Simulation summary

KPt2S3 in R-3m, F substitutional on S; HSE06 hybrid DFT; (+1/0) thermodynamic transition level above the valence band edge: 0.93 eV; (+1/0) thermodynamic transition level below the conduction band edge: 1.18 eV; (0/−1) thermodynamic transition level above the valence band edge: 1.64 eV; (0/−1) thermodynamic transition level below the conduction band edge: 0.47 eV
anorthite (CaAl2Si2O8) in P-1, Mg substitutional on Al, site 2i at 0.02 0.78 0.56; HSE06 hybrid DFT (remark: further charges may be stable); (0/−1) thermodynamic transition level above the valence band edge: 1.04 eV; (0/−1) thermodynamic transition level below the conduction band edge: 5.69 eV
ScF3 in Pm-3m, F vacancy; DD-RSH-CAM; (+1/0) thermodynamic transition level above the valence band edge: 10.43 eV; (+1/0) thermodynamic transition level below the conduction band edge: 3.67 eV; (0/−1) thermodynamic transition level above the valence band edge: 11.81 eV; (0/−1) thermodynamic transition level below the conduction band edge: 2.28 eV
shcherbinaite (V2O5), S substitutional on O, site 4e at 0.25 0.1 0.49; r2SCAN+rVV10 with HSE06 band edges (remark: further charges may be stable); (+4/+3) thermodynamic transition level above the valence band edge: 1.76 eV; (+4/+3) thermodynamic transition level below the conduction band edge: 1.50 eV; (+3/0) thermodynamic transition level above the valence band edge: 2.14 eV; (+3/0) thermodynamic transition level below the conduction band edge: 1.12 eV